First-principles data

PBEsol+DMFT predicts that RuIr8 [I4/mmm] (-3% uniaxial strain along [100]) has an electronic heat capacity coefficient γ of 18.468 mJ/(mol K²). PBEsol+DMFT predicts that Mn2AlB2 MAB phase [Cmmm] has an electronic heat capacity coefficient γ of 17.295 mJ/(mol K²). PBEsol+DMFT predicts that monoclinic MgLaNi$_2$Ga$_2$ [C2/m] has an electronic heat capacity coefficient γ of 9.264 mJ/(mol K²). PBEsol+DMFT gives tetragonal Y$_4$Co$_3$Pt [P4/mmm] an electronic heat capacity coefficient γ of 29.920 mJ/(mol K²). PBEsol+DMFT predicts that tetragonal LaNi$_3$Si [P4mm] has an electronic heat capacity coefficient γ of 11.405 mJ/(mol K²). PBEsol+DMFT gives CaTiPt2In [I-4m2] an electronic heat capacity coefficient γ of 15.020 mJ/(mol K²). PBEsol+DMFT gives cubic Co$_3$Ga [Pm$\bar{3}$m] an electronic heat capacity coefficient γ of 47.88 mJ/(mol K²). PBEsol+DMFT predicts that cubic Ru$_4$Cu$_3$NiP$_4$ [P$\bar{4}$3m] (cell parameters taken from Ru$_4$NiPd$_3$P$_4$) has an electronic heat capacity coefficient γ of 15.76 mJ/(mol K²). PBEsol+DMFT gives trigonal CoCu$_2$ [P$\bar{3}$m1] (-1.5% equibiaxial strain in (0001)) an electronic heat capacity coefficient γ of 23.328 mJ/(mol K²). PBEsol+DMFT predicts that tetragonal Pt$_2$Ni(0 0 1) surface [I4/mmm] (11.0-Å-thick slab) has an electronic heat capacity coefficient γ of 19.413 mJ/(mol K²). PBEsol+DMFT gives tetragonal TiNbO$_4$ [I$\bar{4}$m2] ([001] axis strained by +2%, remaining dimensions unchanged) an electronic heat capacity coefficient γ of 111.90 mJ/(mol K²). PBEsol+DMFT predicts that orthorhombic Ta$_5$V [Cmmm] (+0.75% equibiaxial strain in (010)) has an electronic heat capacity coefficient γ of 23.886 mJ/(mol K²).